{"formula": "intermetallic Mn14FeCo", "sg": "P4/mmm, No. 123", "case": "neutral cobalt monovacancy, under cobalt-rich conditions", "xc": "r²SCAN", "energy of formation [eV]": 2.02}
{"formula": "Bi3La3Li6O24Te4", "sg": "I4132, No. 214", "xc": "r²SCAN", "ρ_calc [g/cm³]": 6.47, "E_hull (compound itself excluded from the hull) [meV/atom]": 1, "cohesive energy [eV/atom]": 4.66}
{"formula": "RbScO(CN2)", "sg": "P4/nmm", "xc": "r²SCAN+rVV10", "formation enthalpy [eV/atom]": -1.53}
{"formula": "K3LiMgTe9Ti4", "sg": "P3m1, No. 156", "xc": "r²SCAN", "maximum local moment m_max [Bohr magnetons]": 0.94, "saturation magnetization [T]": 0.00, "min(E_non-FM) − E_FM [meV per magnetic atom]": -11}
{"formula": "H4N2TeZn", "sg": "P21, No. 4", "xc": "r²SCAN+rVV10", "convex hull distance ΔE_hull [meV/atom]": 134, "cohesive energy [eV/atom]": 3.14, "ρ_calc [g/cm³]": 3.66, "formation energy per atom including spin-orbit coupling [eV/atom]": -0.244}
{"formula": "Pb3Fe2F12", "sg": "P-1", "xc": "r²SCAN+U", "rigidity modulus [GPa]": 24.1, "Young's modulus [GPa]": 60.5, "Poisson's ratio ν": 0.26, "ρ_calc [g/cm³]": 6.66, "bulk modulus (K) [GPa]": 40.5, "universal elastic anisotropy index": 0.91}
{"formula": "CSe2", "sg": "P42/mnm", "xc": "r²SCAN+D3(BJ)", "mean atomic volume [A^3/atom]": 30.9}
{"formula": "Ir2NiGe (iridium nickel germanide)", "sg": "Fmmm, No. 69", "xc": "r²SCAN", "number of 4p electrons per germanium atom in filled states": 2.8, "occupied Ge 4p band centre relative to E_F [eV]": -5.33}
{"formula": "intermetallic Fe5Pd7", "sg": "C2/m, No. 12", "xc": "r²SCAN", "mean atomic volume [A^3/atom]": 14.0}
{"formula": "In2PaNbO8 (indium protactinium niobium oxide)", "sg": "Cmmm, No. 65", "xc": "r²SCAN", "convex hull distance ΔE_hull [meV/atom]": 32, "cohesive energy [eV/atom]": 6.09, "ρ_calc [g/cm³]": 7.13, "formation energy per atom including spin-orbit coupling [eV/atom]": -2.739}
{"formula": "intermetallic TaNbFe", "sg": "I4mm, No. 107", "xc": "r²SCAN", "width of the hyperbolic frequency range [eV]": 0.00, "average imaginary part of the interband relative permittivity (800–2500 nm)": 44}
{"formula": "eta-CFe6W6", "xc": "r²SCAN", "C11 [GPa]": 438, "C12 [GPa]": 179, "C44 [GPa]": 137}
{"formula": "BaGeO4Pb", "sg": "P212121, No. 19", "xc": "r²SCAN", "maximum TSM electromechanical coupling k² [%]": 0.4, "max. e31,f (clamped film) [C/m2]": 0.17, "max. energy harvesting FoM [GPa]": 0.21}
{"formula": "BeCu2S4Si", "sg": "I-42m, No. 121", "xc": "GGA-PBEsol", "remark": "without LO-TO splitting", "highest optical phonon frequency at Γ [cm-1]": 569}
{"formula": "intermetallic Sc2ZrNi3", "sg": "Cmmm, No. 65", "xc": "r²SCAN", "wavelength of the dip in reflectivity [nm]": 620, "dip reflectance [%]": 39}
{"formula": "C3H5NS2", "sg": "P-1, No. 2", "xc": "r²SCAN", "computed lowest direct band-gap energy E_dir [eV]": 3.217}
{"formula": "ZrSiO4 (101) (zircon structure) with a Pt (111) overlayer", "xc": "r²SCAN+rVV10", "remark": "this method failed a lab check: a work of adhesion's change between two substrates", "interface separation energy [J/m²]": 1.14, "work of adhesion (capped at twice the metal surface energy) [J/m²]": 1.14, "wetting angle θ [degrees]": 117}
{"formula": "intermetallic La2Ni2Cu", "sg": "P4/mbm, No. 127", "xc": "r²SCAN", "La 5d PDOS at E_F (states/eV/La atom)": 0.99, "La 4f PDOS at E_F (states/eV/La atom)": 0.089, "Ni 3d PDOS at E_F (states/eV/Ni atom)": 0.40, "Cu 3d PDOS at E_F (states/eV/Cu atom)": 0.11}
{"formula": "InPaI6 (indium protactinium iodide)", "sg": "C2/m, No. 12", "xc": "r²SCAN+rVV10", "hole mass m_h at 3 degrees from [101] [mₑ]": 0.40, "hole mass m_h at 5 degrees from [10−1] [mₑ]": 0.97, "hole mass along the b-axis [mₑ]": 8.0}
{"formula": "amorphous Y2O3", "case": "Mo on Y's site, mean over sites", "xc": "HSE06", "remark": "this method failed its lab check; a learned potential made the glass", "Anderson effective correlation energy U for the +2 charge state [eV]": 0.71, "Anderson effective correlation energy U for the +1 charge state [eV]": 0.49, "Anderson effective correlation energy U for the 0 charge state [eV]": 1.09}
{"formula": "Si0.56Mg0.44OxNy glass (N/(N+O) = 0.21)", "xc": "r²SCAN+rVV10", "remark": "a learned potential made the glass; this method failed its lab check; its conductivities tend to be low", "κ_AF(600 K) [W/m-K]": 1.37}
{"formula": "C9H12N2O5", "sg": "P21, No. 4", "xc": "HSE06", "computed energy band gap [eV]": 5.34}
{"formula": "intermetallic Pt2RhAl", "sg": "Fmmm, No. 69", "xc": "r²SCAN", "Im ε_inter at ħω = 0.5 eV": 91, "Im ε_inter at ħω = 0.75 eV": 78, "Im ε_inter at ħω = 1 eV": 51, "Im ε_inter at ħω = 1.25 eV": 39, "Im ε_inter at ħω = 1.5 eV": 32, "Im ε_inter at ħω = 2 eV": 28}
{"formula": "Mg3Rh4Si (magnesium rhodium silicide)", "sg": "R-3m, No. 166", "xc": "r²SCAN", "width of the hyperbolic frequency range [eV]": 0.00, "average imaginary part of the interband relative permittivity (800–2500 nm)": 23}